r2SCAN+rVV10 with HSE06 band edges predicts that Te vacancy in Ag2InGaTe2Se2 [C2] (remark: further charges may be stable) has a (+2/0) transition level above the valence band of 0.27 eV and a (+2/0) transition level below the conduction band of 0.88 eV.